{"formula": "HfZrGe4", "sg": "Amm2", "xc": "DFT (r2SCAN)", "unit-cell volume [Å³]": 216.2, "number of atoms in the cell": 12}
{"formula": "titanium niobium phosphide (Ti3NbP5)", "sg": "Pmmn", "xc": "r²SCAN+rVV10", "cell volume V (18 atoms) [Å³]": 272.9, "volume per atom [Å³]": 15.16}
{"formula": "STe3TiW", "sg": "P-3m1", "xc": "rev-vdW-DF2", "volume of the conventional unit cell (Z = 2) [Å³]": 292.2, "volume per atom [Å³]": 24.35}
{"formula": "Sr2RuC18H18Br6", "sg": "P-1", "xc": "r²SCAN+rVV10", "cell volume [Å³]": 542.2, "number of atoms in the cell": 45}
{"formula": "yttrium tantalum oxide (YTaO4)", "sg": "P2_1", "xc": "DFT-PBE", "cell volume V [Å³]": 144.8, "number of formula units Z": 2, "volume per atom [Å³]": 12.06}
{"formula": "intermetallic IrRh4", "sg": "I4/m", "xc": "DFT-PBEsol", "unit-cell volume (Z = 2) [Å³]": 136.0}
{"formula": "rock-salt NbC", "sg": "Fm-3m", "xc": "CHGNet 0.3.0 (machine-learned potential)", "unit cell volume [Å³]": 91.49, "number of formula units Z": 4}
{"formula": "Mg4Te5O3", "sg": "R3", "xc": "DFT-PBEsol", "unit cell volume (hexagonal axes, Z = 3) [Å³]": 711.7}